Computed values

Compound & Space group & Theory & Result \\
\hline
gadolinium aluminum garnet (Al5Gd3O12) & - & DFT-r2SCAN & unit cell volume (160 atoms) 1774 Å³ \\
Ba2CaMg2 & P2_1/m, No. 11 & DFT-r2SCAN & unit cell volume 429.1 Å³; number of formula units Z 2; volume per atom 42.91 Å³ \\